Calculated properties

At the DFT (r2SCAN) level, Mn4Fe2Pd2Co3Ni (space group I4mm) shows a unit cell volume (24 atoms) of 308.8 Å³.
According to WC, rock-salt GeS (space group Fm-3m) has a unit cell volume of 153.1 Å³ and a number of formula units Z of 4.
At the MACE-MPA-0 (machine-learned potential) level, Pb2SSe (space group R-3m) shows a unit cell volume (hexagonal axes) of 344.6 Å³ and a number of atoms in the cell of 12.
According to DFT (r2SCAN), RaSrCaMoO6 (space group F-43m) has a unit cell volume (40 atoms) of 587.2 Å³.
At the DFT (r2SCAN) level, gold indium bismuth antimonide (Au2In2BiSb) (space group R3m) shows a unit cell volume (hexagonal axes, 18 atoms) of 465.0 Å³ and a volume per atom of 25.84 Å³.
At the AM05 level, the W-Ni compound WNi3 (space group P6_3/mmc) shows a unit cell volume of 91.87 Å³ and a number of formula units Z of 2.
At the DFT (r2SCAN) level, LiNi2Al4 (space group P4/mmm) shows a unit cell volume of 94.71 Å³, a number of atoms in the cell of 7 and a volume per atom of 13.53 Å³.
According to SevenNet-l3i5 (machine-learned potential), cadmium tin phosphide (CdSnP2) (space group P-4m2) has a unit cell volume (4 atoms) of 105.0 Å³.
According to DFT (r2SCAN), Ta2Ti4C3N3 (space group P3m1) has a unit cell volume of 122.5 Å³ and a number of atoms in the cell of 12.
At the DFT (r2SCAN) level, calcium cobalt beryllium boride (CaCo2BeB2) (space group Cmmm) shows a unit cell volume of 125.5 Å³, a number of formula units Z of 2 and a volume per atom of 10.46 Å³.
According to SevenNet-0 (machine-learned potential), Pb2GeS3 (space group Amm2) has a unit cell volume of 612.6 Å³ and a number of formula units Z of 4.
According to DFT-PBE, lead titanium hafnium oxide (Pb2TiHfO6) (space group Pmm2) has a unit cell volume of 140.8 Å³, a number of formula units Z of 1 and a volume per atom of 14.08 Å³.